A two-dimensional crystal of Pb2GeBr6 (space group #162) (1 layer thick) was studied in rVV10, where its harmonic mean of the directional hole effective masses equals 2.501 mₑ. CH2ClI (space group Pna21) (at 2 GPa) was studied in r2SCAN+D4, where its harmonic mean of the directional hole effective masses equals 1.674 mₑ. Within r2SCAN+rVV10, MnGaP2O8 (space group #5) (remark: doubtful) is found to have a harmonic mean of the directional hole effective masses of 3.420 mₑ. MgSiS3 (space group #148) was studied in r2SCAN+D3(BJ)-ATM, where its harmonic mean of the directional hole effective masses equals 0.700 mₑ. ordered Cs0.25Rb0.75O (space group #5) was studied in DFT (PBEsol) (remark: doubtful), where its harmonic mean of the directional hole effective masses equals 6.809 mₑ. SrCa2Te3 (space group #71) was studied in DFT (LDA), where its harmonic mean of the directional hole effective masses equals 0.297 mₑ, its polycrystalline shear modulus in the Voigt-Reuss-Hill approximation equals 26.01 GPa, its polycrystalline Young's modulus (Hill) equals 64.83 GPa, its ν_VRH equals 0.246 and its speed of sound (longitudinal, polycrystalline) equals 3.999 km/s. Within SG4, ordered Zn0.5Cd0.5GeP1.5As0.5 (space group #1) is found to have a harmonic mean of the directional hole effective masses of 0.161 mₑ. Within BEEF-vdW, ordered Hg0.4Mg0.6S0.4Te0.6 (space group #44) is found to have a harmonic mean of the directional hole effective masses of 0.209 mₑ. Within DFT (r2SCAN), ZnPbSn2O6 (space group R3) is found to have a harmonic mean of the directional hole effective masses of 1.807 mₑ. Within PBEsol+D3, ordered Cs0.5Rb0.5BrCl2 (space group #166) ((1,1) superlattice) is found to have a harmonic mean of the directional hole effective masses of 1.801 mₑ. Within DFT (r2SCAN), calcite-type FeBO3 (under uniaxial strain of +2% in the [0001] direction) is found to have a harmonic mean of the directional hole effective masses of 1.032 mₑ, a max. atomic spin moment m_s of 4.112 μB, a ΔE vs. the undeformed cell of 2.024 meV atom⁻¹ and an axial stress under uniaxial loading (tensile positive) of 3.980 GPa. Measurements on unstrained FeBO3 (R-3c) find an ordered moment of 4.7 μB (for Fe, 77 K). Within DFT (PBEsol), AgGaSeS (space group #7) is found to have a harmonic mean of the directional hole effective masses of 0.267 mₑ, a polycrystalline shear modulus in the Voigt-Reuss-Hill approximation of 20.32 GPa, a polycrystalline Young's modulus (Hill) of 55.20 GPa, a maximum zone-centre phonon frequency ω_max of the modelled cell of 347.4 1/cm, a ΔH_mix relative to AgGaS2 (Pna21) and AgGaSe2 (Pna21) of 3.572 meV atom⁻¹ and a ν_VRH of 0.358. Within DFT (PBEsol), Li4Sr4Bi3Sb (space group #107) (+1.5% strain along [100], no Poisson relaxation) is found to have a harmonic mean of the directional hole effective masses of 0.180 mₑ, a ΔE vs. the undeformed cell of 1.342 meV atom⁻¹ and an axial stress under uniaxial loading (tensile positive) of 0.995 GPa. Within rVV10, C18H4I4N4S4 (space group #2) (at 4 GPa) is found to have a harmonic mean of the directional hole effective masses of 1.612 mₑ. ordered CsK1.5Na0.5H2Cl (space group #5) was studied in DFT (r2SCAN) (remark: doubtful), where its harmonic mean of the directional hole effective masses equals 2.360 mₑ. AgGaS2 (space group R-3m) (+2.25% shear strain between [11-20] and [1-100]) was studied in DFT (PBEsol), where its harmonic mean of the directional hole effective masses equals 0.556 mₑ, its ΔE vs. the undeformed cell equals 0.953 meV atom⁻¹ and its stress in shear equals 0.727 GPa. LiScPb2O6 (space group #146) was studied in vdW-DF (remark: doubtful), where its harmonic mean of the directional hole effective masses equals 2.885 mₑ. AuTlI4 (space group #12) was studied in SCAN (remark: doubtful), where its harmonic mean of the directional hole effective masses equals 1.487 mₑ. RbHg2GaTe4 (space group #23) was studied in DFT (r2SCAN), where its harmonic mean of the directional hole effective masses equals 1.027 mₑ, its polycrystalline shear modulus in the Voigt-Reuss-Hill approximation equals 8.11 GPa, its polycrystalline Young's modulus (Hill) equals 20.53 GPa, its ν_VRH equals 0.266 and its speed of sound (longitudinal, polycrystalline) equals 2.090 km/s. C5H3Cl2HgI2P (space group #15) was studied in r2SCAN+D3(BJ), where its harmonic mean of the directional hole effective masses equals 0.868 mₑ. Within mBEEF, MnC18N5H16O4 (space group P-1) (+4.5% uniaxial strain along [001]) (remark: doubtful) is found to have a harmonic mean of the directional hole effective masses of 1.473 mₑ. Cs2SnBr4I2 (space group I4/mmm) was studied in DFT (r2SCAN) (remark: doubtful), where its harmonic mean of the directional hole effective masses equals 1.036 mₑ. Within optB88-vdW, GaAl5Sb5As (space group Cm) is found to have a harmonic mean of the directional hole effective masses of 0.156 mₑ. Within DFT (r2SCAN), Sc2NbVO7 (space group Cm) (remark: doubtful) is found to have a harmonic mean of the directional hole effective masses of 2.941 mₑ. Within r2SCAN+D3(BJ), Mg2VI6 (space group #162) (remark: doubtful) is found to have a harmonic mean of the directional hole effective masses of 2.271 mₑ. LaSn2TaO6 (space group #225) was studied in SCAN+rVV10, where its harmonic mean of the directional hole effective masses equals 0.465 mₑ and its median ħω of optical transitions equals 4.707 eV. InScGe2O7 (space group #12) (C2 chemical order, 67% hetero-pairs) was studied in DFT (r2SCAN), where its harmonic mean of the directional hole effective masses equals 2.990 mₑ and its energy per atom referenced to the C2-ordered phase with 100% unlike pairs equals -1.538 meV atom⁻¹. Within DFT (PBEsol), ordered In0.2Ga0.8As0.4P0.6 (space group #160) is found to have a harmonic mean of the directional hole effective masses of 0.140 mₑ. Na2S5 (space group #12) was studied in DFT (r2SCAN), where its harmonic mean of the directional hole effective masses equals 0.500 mₑ. Within r2SCAN+rVV10, CdGe2O2Cl2 (space group #12) is found to have a harmonic mean of the directional hole effective masses of 1.829 mₑ. Within DFT (LDA), Cu2CdTiS4 (space group #121) (remark: doubtful) is found to have a harmonic mean of the directional hole effective masses of 0.994 mₑ. ilmenite-type ZnSnO3 (space group R-3) (-3% uniaxial strain along [0001]) was studied in TASK (remark: doubtful), where its harmonic mean of the directional hole effective masses equals 3.382 mₑ.